Computed values

Q: What does DFT-PBEsol give for YIn₄ in P2₁/m, No. 11 (remark: doubtful: a label or description may not fit the structure that was computed)?
A: The mean first-shell distance at the In site is 3.172 Å.